DFT results

OsLaGe$_{3}$ [I4mm]
functional: DFT (r2SCAN)
formation energy: -0.6 eV/atom